Calculations on Pt2Co5Cu [Cmmm] with PET-OMat-S (machine-learned potential) yield a unit-cell volume (Z = 2) of 197.1 Å³.
With r²SCAN, we obtain for ordered Cd₀.₅Zn₀.₅S₀.₅Se₀.₅ [R3m] a unit cell volume (hexagonal axes, 12 atoms) of 287.6 Å³.
With r²SCAN, we obtain for ZnZr₄Sn₃Te₄ [P4̄2m] a unit cell volume of 284.8 Å³ and a number of atoms in the cell of 12.
Calculations on quartz (SiO₂) [P3₂21] with MACE-MPA-0 (machine-learned potential) yield a cell volume V (Z = 3) of 120.3 Å³.
Calculations on ordered Mg₀.₅Zn₀.₅O [Ima2] with GGA-PBEsol yield a volume of the conventional unit cell of 378.3 Å³, a number of atoms in the cell of 32 and a volume per atom of 11.82 Å³.
Calculations on Zn₃PI₃ [Pm] with r²SCAN yield a unit cell volume (7 atoms) of 210.3 Å³ and a volume per atom of 30.05 Å³.
With PBE+D3(BJ), we obtain for Ag₂H₂PCl [Amm2] a cell volume (Z = 2) of 181.5 Å³.
With r²SCANh, we obtain for Ag₂HgSiSe₄ [Pmn2₁] a cell volume V (16 atoms) of 411.4 Å³.
Calculations on Ca₂CoO₃ [Immm] with CHGNet 0.3.0 (machine-learned potential) yield a volume of the unit cell (12 atoms) of 154.3 Å³ and a volume per atom of 12.86 Å³.
With rev-vdW-DF2, we obtain for MgYZn4 [Immm] a unit cell volume (Z = 2) of 226.6 Å³.
With GGA-PBEsol, we obtain for Na₂AgTlF₆ [R3] a unit-cell volume (hexagonal axes) of 454.3 Å³, a number of formula units Z of 3 and a volume per atom of 15.14 Å³.
With BLYP, we obtain for hexagonal Pd₂Ge a unit-cell volume (9 atoms) of 148.6 Å³.
Calculations on V₆IrAu [Pm3̄] with HSE yield a unit cell volume of 108.9 Å³ and a number of formula units Z of 1.
With r²SCAN+rVV10, we obtain for ordered ReTe₁.₅S₀.₅ [P1̄] a unit cell volume (12 atoms) of 287.9 Å³ and a volume per atom of 23.99 Å³.
With GGA-PBEsol, we obtain for Nb₄GaC₂ [R3̄m] a unit cell volume (hexagonal axes, Z = 3) of 295.5 Å³ and a volume per atom of 14.07 Å³.
With rev-vdW-DF2, we obtain for PdPtTe₂ [P2₁/m] a volume of the conventional unit cell (Z = 2) of 190.9 Å³.